Calculations on HfAg₆F₁₂ (space group R3̄) with r2SCAN yield a principal component of the electric field gradient at the silver site of 2.65 ×10²¹ V/m², a (Vxx − Vyy)/Vzz at the Ag site of 0.40, a principal component of the electric field gradient at the hafnium site of 5.15 ×10²¹ V/m², a (Vxx − Vyy)/Vzz at the Hf site of 0.00, a size of the Hf NMR quadrupolar coupling CQ of 420 MHz and a highest Hf NQR frequency of 90.0 MHz.
With r2SCAN, we obtain for CoGdSi (space group P4/nmm) a principal component of the electric field gradient at the gadolinium site of 1.93 ×10²¹ V/m², a (Vxx − Vyy)/Vzz at the Gd site of 0.00, a size of the Gd NMR quadrupolar coupling CQ of 59.2 MHz, a highest Gd NQR frequency of 29.6 MHz, a principal component of the electric field gradient at the cobalt site of -5.06 ×10²¹ V/m² and a (Vxx − Vyy)/Vzz at the Co site of 0.00.
With r2SCAN, we obtain for Ga₂Ni₃Hf (space group P6₃/mmc) a principal component of the electric field gradient at the hafnium site of -13.0 ×10²¹ V/m², a (Vxx − Vyy)/Vzz at the Hf site of 0.00, a size of the Hf NMR quadrupolar coupling CQ of 1056 MHz, a highest Hf NQR frequency of 226 MHz, a principal component of the electric field gradient at the gallium site of 5.14 ×10²¹ V/m² and a (Vxx − Vyy)/Vzz at the Ga site of 0.00.
Calculations on C₈H₁₆F₄O₂Te (space group P1̄) with r²SCAN+rVV10 yield a principal component of the electric field gradient at the tellurium site of -37.5 ×10²¹ V/m² and a (Vxx − Vyy)/Vzz at the Te site of 0.25.